Simulation summary

r2SCAN run on strontium zinc gallium silicide (SrZn2GaSi) in No. 107 finished: formation energy = -0.40 eV/atom
WC run on LiZrIrPb intermetallic in No. 216 finished: formation energy = -0.52 eV/atom
r2SCAN run on VNi6Sn intermetallic in No. 123 finished: formation energy = -0.17 eV/atom
r2SCAN+rVV10 run on wurtzite mercury(II) selenide finished: formation energy = -0.23 eV/atom [experimental value: HgSe (F-43m): formation enthalpy = -43.3 kJ/mol]
r2SCAN run on RuCuTeO6 in No. 15 finished: formation energy = -0.94 eV/atom
r2SCAN run on aluminum zirconium nitride (Al5Zr16N12) in No. 51 finished: formation energy = -1.54 eV/atom
r2SCAN+U+rVV10 run on RbCu2ThCl8 in P-1 finished: formation energy = -1.65 eV/atom
HSE06 run on B1 magnesium selenide finished: formation energy = -1.40 eV/atom [experimental value: formation enthalpy = -272.3 kJ/mol, or -1.411 eV/atom (rocksalt, 298 K)]
r2SCAN run on cesium chromium sulfide (CsCr5S8) in No. 12 finished: formation energy = -1.15 eV/atom
PBE run on B1 hafnium(III) nitride finished: formation energy = -1.66 eV/atom [experimental value: formation enthalpy = -88.2 kcal/mol (B1, 298 K)]
r2SCAN run on LaO(O2) in P-4m2 finished: formation energy = -2.24 eV/atom
HSE06+D3(BJ) run on As3P in No. 2 finished: formation energy = 0.04 eV/atom